DFT results

Ti2Co (space group #227) by r2SCAN → modulus of volume elasticity 146 GPa